compound, symmetry, case, functional, remark, formation energy with Fermi level in mid gap [eV]
triclinic AgP15, "P-1, No. 2", "nitrogen substituting for phosphorus (N(P)), most favourable growth environment for this defect, position 2i, (x, y, z) = (0.37, 0.55, 0.63)", r2SCAN+rVV10 with HSE06 band edges, -, 1.18
alpha-GeTe, "R3m, No. 160", "silicon substituting for germanium (Si(Ge)), defect formation energy minimized over growth conditions", r2SCAN+rVV10 with HSE06 band edges, -, 0.69
K2AgSbS4, Pnn2, "Ag on K's site, site 2a at 0 0 0, in the growth that favours it most", r2SCAN+rVV10 with HSE06 band edges, further charges may be stable, 0.62
orthorhombic CdCu2GeTe2Se2, "Fmm2, No. 42", "lithium substituting for cadmium (Li(Cd)), defect formation energy minimized over growth conditions", r2SCAN+rVV10 with HSE06 band edges, -, 0.24
cubic Y2O3, -, "silicon substituting for yttrium (Si(Y)), 24d site (0.28, 0, 0.25), growth conditions most favorable to the defect", r2SCAN with HSE06 band edges, -, 1.37
orthorhombic BeCdS2, "Pna2_1, No. 33", "cadmium on the sulfur site (Cd(S)), Wyckoff position 4a at (0.05, 0.6, 0.66), chemical potentials most favourable to the defect", r2SCAN with HSE06 band edges, further charges may be stable, 2.53
CaMgSi, Pnma, "La on Ca's site, in the growth that favours it most", r2SCAN with HSE06 band edges, -, 0.20
NaCl-type BaTe, -, "oxygen substituting for tellurium (O(Te)), defect formation energy minimized over growth conditions", r2SCAN+rVV10 with HSE06 band edges, -, 1.74
hexagonal perovskite Ta4Ba5O15, -, "vacancy on the barium sublattice (V(Ba)), Wyckoff position 1a at (0, 0, 0), chemical potentials most favourable to the defect", r2SCAN with HSE06 band edges, -, 0.85
monoclinic BaGeSiS4, "P2_1/m, No. 11", "aluminum substituting for silicon (Al(Si)), defect formation energy minimized over growth conditions", r2SCAN+rVV10 with HSE06 band edges, -, 0.49
orthorhombic ordered Sr2.5Ca0.5AlO4F, "Fmm2, No. 42", "calcium on the strontium site (Ca(Sr)), 8d site (0.17, 0, 0.34), growth conditions most favorable to the defect", r2SCAN with HSE06 band edges, -, 0.07
orthorhombic ordered Ba0.5Ca0.5Ga2O4, "Imm2, No. 44", "vacancy on the oxygen sublattice (V(O)), Wyckoff position 4d (0, 0.33, 0.08), growth conditions most favorable for the defect", r2SCAN with HSE06 band edges, further charges may be stable, 0.26